DFT results

Within DFT (PBEsol), ScNi2Si2 (space group I4/mmm) is found to have a volume of 13.6 Å³/atom.

Pb3Sb2Te6 (space group P2/m) was studied in derived from perturbation theory for the dielectric response (r2SCAN), where its largest principal refractive index equals 5.13 and its mean Born charge of Pb equals 5.57 e.

TaPdAu (space group Pnma) was studied in DFT (r2SCAN), where its volume equals 16.2 Å³/atom.

Zr2Ag (space group I4/mmm) was studied in DFT (PBEsol), where its phonon-limited resistivity at 300 K equals 27.0 μΩ cm.

Sc3ZrP4 (space group C2/m) was studied in DFT (r2SCAN), where its density equals 3.90 g/cm³, its cohesive energy equals 5.59 eV/atom and its states at Fermi level equals 0.212 per eV per atom.

Within DFT (r2SCAN), ThIrGe3 (space group I4mm) is found to have a theoretical band gap of 0.00 eV.

ScAl2N3 (space group P3m1) (+3% uniaxial strain along [0001]) was studied in DFT (PBEsol), where its volume equals 11.9 Å³/atom.

LaMgNi (space group P-62m) was studied in DFT (r2SCAN), where its formation energy equals -0.22 eV/atom.

Within WC, Mg2FeBr6 (space group Fm-3m) is found to have a density of states within about 0.2 eV of the Fermi level of 0.698 states/eV per atom, a spin polarisation near the Fermi level of -33.78 % and a largest spin moment on one atom of 3.386 μB.

Within rev-vdW-DF2, Pt2TeCl2 (space group Imm2) is found to have a volume of 22.8 Å³/atom.

Within DFT (r2SCAN), Th(AsO4)Cl (space group P4/nmm) is found to have a density of 4.63 g/cm³, an energy above competing phases of 74 meV/atom and a cohesive energy of 5.53 eV/atom.

uranyl selenite (UO2(SeO3)) (space group P21/m) was studied in HSE06+D3, where its formation energy equals -2.18 eV/atom. Experimentally, it has a formation enthalpy of -1522 kJ/mol, or -2.2535 eV/atom (298.15 K).

Within DFT (PBE), AgHgF8 (space group Imm2) is found to have a formation energy of -0.83 eV/atom.

Within r2SCAN+rVV10, NaPbSbTe3 (space group Cm) is found to have a density of 6.29 g/cm³, an energy above competing phases of 8 meV/atom and a cohesive energy of 2.93 eV/atom.

211 MAX phase Nb2AlC was studied in DFT (PBEsol), where its volume equals 14.3 Å³/atom.

antifluorite sodium sulfide (space group Fm-3m) (at 6 GPa) was studied in hybrid DFT (HSE06), where its theoretical smallest direct gap equals 4.126 eV.

Within DFT (r2SCAN), AuSb9 (space group R3m) is found to have a density of 7.42 g/cm³, a cohesive energy of 2.59 eV/atom and a states at Fermi level of 0.469 per eV per atom.

ZrTaGe2 (space group P4/mmm) was studied in MACE-MPA-0 (machine-learned potential), where its lowest optical phonon at the zone centre (negative if imaginary) equals 58.80 cm⁻¹.

AlWO4 (space group Immm) was studied in DFT (r2SCAN), where its formation energy equals -2.70 eV/atom.

Within PBE+D3, rock-salt lanthanum phosphide (-0.75% uniaxial strain along [001]) is found to have a theoretical band gap of 0.00 eV.

Within GFN1-xTB (tight binding), indium phosphide (InP) (+3% uniaxial strain along [001]) is found to have an energy relative to the unstrained cell of 3.645 meV/atom and a uniaxial stress, positive in tension of 1.518 GPa.

Within PET-OMat-S (machine-learned potential), cubic boron nitride (-1.5% uniaxial strain along [110]) is found to have an energy relative to the unstrained cell of 3.939 meV/atom and a uniaxial stress, positive in tension of -13.83 GPa.

Titanium substituting for thallium in thallium arsenic selenide (Tl3AsSe3) (space group R3m) (1 in 12) was studied in DFT (r2SCAN), where its theoretical widest gap near the Fermi level equals 0.354 eV and its theoretical gap between filled and empty levels equals 0.354 eV. Experimentally, undoped Tl3AsSe3 (R3m) has a band gap of 1.3 eV.

Within r2SCAN+rVV10, NaMnF4 (space group C2/m) (remark: the magnetic order is undecided) is found to have a net magnetic moment of 0.67 μB/atom.